HSE06 gives CsFeCr2O8 (space group P-3, trigonal) a computed band gap of 3.3 eV.

HSE06 predicts that MnH2Cl2 (space group C2/m, monoclinic) has a computed band gap of 4.6 eV.